Computed values

1. Li2AlHO2 in P-3m1: r²SCAN net magnetic moment 0.00 μB per formula unit
2. Sc4TaC4 in C2/m: PBEsol (remark: the magnetic order is undecided) net magnetic moment 0.87 μB per formula unit
3. YTi2Si in Cmcm: r²SCAN net magnetic moment 0.37 μB per formula unit
4. gamma′-Ni3Ga: PBE net magnetic moment 0.78 μB per formula unit
5. SrAlGe in P-6m2: r²SCAN net magnetic moment 0.00 μB per formula unit
6. CsRb2VSe3S in Pnma: r²SCAN+rVV10 net magnetic moment 0.00 μB per formula unit
7. Li5OBr3 in Immm: PBEsol net magnetic moment 0.00 μB per formula unit
8. CsKF2 in Fd-3m: r²SCAN net magnetic moment 0.00 μB per formula unit
9. Mg3SbP in P2_12_12: r²SCAN+rVV10 net magnetic moment 0.00 μB per formula unit
10. sodium lutetium double tungstate (NaLuW2O8) in I-4: r²SCAN net magnetic moment 0.00 μB per formula unit
11. CuAl2AsSe2 in I-4m2: r²SCAN net magnetic moment 0.00 μB per formula unit
12. Ca2RuO4 in P21/c: r²SCAN net magnetic moment 2.00 μB per formula unit
13. Ce4O4Se3 in C2/m: r²SCAN net magnetic moment 3.75 μB per formula unit
14. monoclinic double perovskite La2MgHfO6: r²SCAN net magnetic moment 0.00 μB per formula unit
15. Cs7Np3O6Cl12 in I-43d: r²SCAN+U net magnetic moment 4.00 μB per formula unit
16. Mn2PdAu in Fm-3m: LDA (VWN) (remark: not the ground state) net magnetic moment 8.19 μB per formula unit